Computed values

At the r2SCAN level, monoclinic Mg6Se5S (C2/m, No. 12) shows a unit cell volume of 480.2 Å³ and a number of atoms in the cell of 24.